With PBE, we obtain for orthorhombic InAlPSb (space group Pmm2, #25) a unit cell volume of 111.2 Å³ and a number of formula units Z of 1.
Calculations on tetragonal YbCu2 (space group I41/amd, #141) with r2SCAN yield a unit cell volume (Z = 4) of 190.6 Å³.
Calculations on tetragonal CaBeTiPb2 (space group P4/nmm, #129) with PBE yield a unit cell volume of 237.1 Å³ and a number of formula units Z of 2.
Calculations on Ga2AlP3 (space group Imm2) with PBEsol yield a cell volume V of 242.6 Å³ and a number of formula units Z of 2.
Calculations on HfTiV2Se2Te6 (space group P1) with rVV10 yield a unit-cell volume of 324.5 Å³ and a number of atoms in the cell of 12.
With LDA, we obtain for hexagonal ZnTe (space group P63mc, #186) a volume of the conventional unit cell of 111.5 Å³ and a number of atoms in the cell of 4.
With PBEsol, we obtain for monoclinic La2Si2O7 (space group P21/m, #11) a unit cell volume (22 atoms) of 321.6 Å³.
Calculations on hexagonal LiZnAs (space group P63mc, #186) with r2SCAN+rVV10 yield a volume of the unit cell of 98.28 Å³, a number of atoms in the cell of 6 and a volume per atom of 16.38 Å³.